Calculated properties

| Compound | Symmetry | Case | Method | Result |
|---|---|---|---|---|
| AuInHfO5 | C2/c, no. 15 | - | r2SCAN meta-GGA | magnetic moment 0.00 Bohr magnetons per atom |
| GeSb2Se4 | R-3m, no. 166 | (10-110) face, outermost layer Se, subsurface Sb, from the bulk band edges | HSE06 hybrid DFT | VBM depth below vacuum 4.56 eV |